Computed values

PbSn5Se6 [C2/m] by MACE-MPA-0 (machine-learned potential) → cell volume (Z = 2) 673.5 Å³
Sm<sub>2</sub>YCuO<sub>5</sub> [P-6m2, no. 187] by r2SCAN meta-GGA → conventional cell volume (Z = 1) 145.7 Å³
Cu<sub>2</sub>NiAsO<sub>6</sub> [C2/c, no. 15] by r2SCAN+U → volume of the unit cell (40 atoms) 397.2 Å³, volume per atom 9.930 Å³
alpha-beryllium dihydride [Ibam, no. 72] by B3LYP → volume of the unit cell 305.3 Å³, number of formula units Z 12, volume per atom 8.480 Å³
Sr<sub>2</sub>SnTe<sub>3</sub> [P-3m1, no. 164] by r2SCAN meta-GGA → cell volume 217.3 Å³, number of formula units Z 1
Si<sub>2</sub>Al<sub>3</sub> [Immm, no. 71] by DFT-LDA → cell volume (Z = 2) 149.8 Å³, volume per atom 14.98 Å³
LaCuAl<sub>4</sub>Ge<sub>2</sub> [P4/mmm, no. 123] by GGA-PBEsol → unit cell volume 147.9 Å³, number of atoms in the cell 8
Mg<sub>2</sub>CdZnS<sub>4</sub> [Pmn2<sub>1</sub>, no. 31] by HSE06 hybrid DFT → unit cell volume 362.1 Å³, number of formula units Z 2, volume per atom 22.63 Å³
NiCoSnS4 [P4122] by r2SCAN+rVV10 → unit-cell volume (28 atoms) 481.3 Å³, volume per atom 17.19 Å³
rock-salt SnP [Fm-3m] by DFT-LDA → volume of the conventional unit cell (Z = 4) 164.0 Å³, volume per atom 20.50 Å³
W2Ta2S3Se5 [P3m1] by optB88-vdW → conventional cell volume (12 atoms) 251.0 Å³
Cd<sub>3</sub>HgSTe<sub>3</sub> [P3m1, no. 156] by Stillinger-Weber (force field) → unit cell volume 251.5 Å³, number of atoms in the cell 8